When amorphous Ta73Ti17Si10 oxide is calculated with r2SCAN+rVV10 (remark: a learned potential made the glass), the vibrational entropy at 300 K is 2.31 k_B per atom and the ZPVE is 75.4 meV per atom.
When a-SiO2-Na2O-ZrO2 (molar ratio 63.5:17.6:18.8) is calculated with r2SCAN+rVV10 (remark: a learned potential made the glass), the vibrational entropy at 300 K is 2.13 k_B per atom and the ZPVE is 86.8 meV per atom.
When amorphous Si24Se76 is calculated with r2SCAN+rVV10 (remark: a learned potential made the glass), the vibrational entropy at 300 K is 4.52 k_B per atom and the ZPVE is 35.7 meV per atom.
When a-S61Ge39 is calculated with r2SCAN+rVV10 (remark: a learned potential made the glass), the vibrational entropy at 300 K is 3.78 k_B per atom and the ZPVE is 40.3 meV per atom.